Simulation summary

* V2AlC [R-3m]: r²SCAN imaginary dielectric function ε<sub>2</sub> (interband only) at 0.5 eV 64, imaginary dielectric function ε<sub>2</sub> (interband only) at 0.75 eV 61, imaginary dielectric function ε<sub>2</sub> (interband only) at 1 eV 37, imaginary dielectric function ε<sub>2</sub> (interband only) at 1.25 eV 24, imaginary dielectric function ε<sub>2</sub> (interband only) at 1.5 eV 22, imaginary dielectric function ε<sub>2</sub> (interband only) at 2 eV 17
* Y<sub>3</sub>LuO<sub>6</sub> [C2]: r²SCAN (remark: signs depend on the cell's orientation) electronic contribution to the Pockels coefficient r<sub>12</sub> 0.03 pm/V, electronic contribution to the Pockels coefficient r<sub>61</sub> 0.03 pm/V, electronic contribution to the Pockels coefficient r<sub>22</sub> 0.03 pm/V, electronic contribution to the Pockels coefficient r<sub>43</sub> -0.05 pm/V, electronic contribution to the Pockels coefficient r<sub>63</sub> 0.00 pm/V, electronic contribution to the Pockels coefficient r<sub>41</sub> 0.00 pm/V
* Zn<sub>2</sub>GeSiAs<sub>4</sub> [I-42m]: r²SCAN with spin–orbit coupling (remark: The undoped crystal's own electrons and holes change the coefficient by 10 μV/K or more up to 10¹⁹ per cm³ at 300 K, up to 10²⁰ at 600 K and up to 10²⁰ at 900 K, and the second set's often at heavier doping and lower temperature too. Those values, of which some even have their sign reversed, hang on the overlap, and on giving electrons and holes the same relaxation time. r2SCAN can close a real gap. HSE06 gives these bands a gap of 0.35 eV) intrinsic carrier conc. (T = 300 K) 4.1e+18 cm⁻³, intrinsic carrier conc. (T = 600 K) 1.4e+19 cm⁻³, intrinsic carrier conc. (T = 900 K) 3.2e+19 cm⁻³
* Ga<sub>4</sub>AuPdY<sub>2</sub> [Amm2]: r²SCAN elastic stiffness C11 161 GPa, elastic stiffness C12 86.9 GPa, elastic stiffness C13 49.9 GPa, elastic stiffness C22 187 GPa, elastic stiffness C23 60.6 GPa, elastic stiffness C33 203 GPa
* RbNaAg4Au2S4 [C2/m]: HSE12 hole effective mass m<sub>h</sub>* harmonically averaged over directions 0.599 m₀, modulus of rigidity (Hill average) 3.26 GPa, E<sub>Hill</sub> 8.75 GPa, largest normal-mode wavenumber at the simulation cell's Brillouin-zone center 356.3 1/cm, ν<sub>H</sub> 0.343, polycrystalline longitudinal elastic wave velocity v<sub>l</sub> 1.645 km/s
* TiS<sub>2</sub>/1L-phosphorene junction: r²SCAN+rVV10 W<sub>ad</sub> (unrelaxed) 0.323 J/m2, height of the monolayer above the substrate surface 3.254 Å, work function Φ of the contact 5.886 eV, ΔE<sub>vac</sub> on adding the sheet -0.649 eV
* InPd<sub>5</sub>Se [P4/mmm], (001)-oriented surface, terminated by half a layer of Se over 2 Pd: r²SCAN out-of-plane displacement of outer selenium atoms (positive away from the slab centre) -0.27 Å
* t-ZrO<sub>2</sub>: r²SCAN theoretical density 6.03 g/cm³, decomposition energy (negative if stable) 27 meV per atom, cohesive energy (E<sub>coh</sub>) 7.51 eV per atom; vs lab value: density = 6.078 g/cm³ (tetragonal, powder, X-ray density, XRD); ZrO2 (monoclinic, P21/c): cohesive energy = 7.562 eV per atom (0 K)